Task: estimate the SevenNet-0 (machine-learned potential) result for cubic BaSrZnWO6 (F-43m).
Answer: unit cell volume (40 atoms) 545.1 Å³

Q: What does r2SCAN meta-GGA give for cubic Laves phase ScAl2?
A: The unit cell volume (Z = 8) is 431.8 Å³ and the volume per atom is 17.99 Å³.

Q: What does rev-vdW-DF2 give for Ta2CTe2 (P-3c1)?
A: The unit cell volume (Z = 14) is 1421 Å³.

Task: estimate the r2SCAN meta-GGA result for Nb10C7 (C2/m).
Answer: unit cell volume 442.3 Å³ and number of atoms in the cell 34

Q: What does GGA-PBEsol give for Zr2Pt2SiGe (Pmn21)?
A: The unit cell volume is 197.2 Å³ and the number of atoms in the cell is 12.

Q: What does MACE-MPA-0 (machine-learned potential) give for monoclinic K2GaScO4 (P2/m)?
A: The unit cell volume (Z = 1) is 107.3 Å³.

Q: What does r2SCAN+rVV10 give for monoclinic AlTiSe3 (C2/m)?
A: The unit cell volume is 460.4 Å³ and the number of atoms in the cell is 20.

Q: What does GGA-PBEsol give for Sc2HfO5 (C2/c)?
A: The unit cell volume (Z = 4) is 390.6 Å³.